GW (G0W0 from HSE06) gives monoclinic IrGeAs in P21/c, No. 14 a Z(VBM) of 0.80 and a QP weight at the CBM of 0.78.

r2SCAN+rVV10 predicts that RhF3(10-14) on top of MgWO4(110) has a work of separation per unit area of 2.35 J m⁻², a shortest interfacial contact distance of 1.91 angstrom and an interface dipole potential step ΔV of 1.50 eV.